Computed values

a film of InGaAs2(001) [P-4m2] [zincblende (100)] on Te(10-10) [P3121] was studied in r2SCAN+rVV10 with HSE06 band edges, where its valence band step from Te to InGaAs2 equals -0.230 eV and its conduction band step from Te to InGaAs2 equals -0.0829 eV.

silicon monotelluride (space group No. 36) (600 K) was studied in r2SCAN+rVV10, where its third- to second-order force ratio F3/F2 in percent at classical thermal displacements equals 23, its percentage contribution of four-phonon processes to the scattering of heat-carrying phonons equals 19 and its coherence contribution to lattice thermal conductivity in percent equals 1.

Ga1 In1 Mg1 (space group No. 38) was studied in r2SCAN, where its real part of the dielectric constant at a wavelength of 633 nm equals -37 and its ε″(633 nm) equals 19.

Interstitial H in Y2Mo4O15 (space group P21/c) was studied in r2SCAN with HSE06 band edges (remark: further charges may be stable), where its zero-phonon line (ZPL) for hole capture at q = 0 equals 2.94 eV, its lattice relaxation energy for hole capture by the 0 charge state equals 1.13 eV, its average phonon energy for hole capture in charge state 0 equals 87 meV, its Huang–Rhys factor (lower bound) for hole capture in the 0 charge state equals 13.0, its crossing-point barrier for nonradiative multiphonon hole capture by the center in charge state 0 equals 0.72 eV and its free-to-bound emission peak (radiative hole capture, initial q = 0) equals 1.81 eV.